[r2SCAN+rVV10] Dy3SbO3 (C2/m), (100) surface, atoms: as cut (remark: 4f levels left out): surface semilocal IP = 2.73 eV, surface electron affinity Eea calculated with a semilocal XC functional = 2.04 eV
[r2SCAN+rVV10] LiMgCd4Zn5InS12(001) surface (P2/m, No. 10), against: water: surface semilocal IP = 7.00 eV, surface electron affinity Eea calculated with a semilocal XC functional = 4.93 eV
[r2SCAN+rVV10] BaPo (Fm-3m), (100) surface, atoms: as cut: surface semilocal IP = 4.18 eV, surface electron affinity Eea calculated with a semilocal XC functional = 2.55 eV
[r2SCAN+rVV10] Rb4SrLa2HfO8(001) surface (Cmce, No. 64): surface semilocal IP = 1.45 eV, surface electron affinity Eea calculated with a semilocal XC functional = -2.28 eV